Simulation summary

DFT (r2SCAN) predicts that orthorhombic Sc-Hf-Pd compound Sc₂HfPd₅ (Pbam) has a reflectance (450 nm) of 41 %, a reflectance (550 nm) of 51 %, a reflectance (633 nm) of 48 % and a reflectance (650 nm) of 49 %.